DFT results

Crystal, Space group, Case, Theory, Displacement of surface sulfur atoms away from the middle of the slab [Å]
SnZrS3, Pnma, "(001) surface plane, outermost layer S, subsurface Sn", r²SCAN+rVV10, 0.02